DFT results

LaMg$_{3}$In$_{4}$ in P4/mmm
functional: DFT-r2SCAN
ρλ product along the least favorable axis: 18.0 ×10⁻¹⁶ Ω m²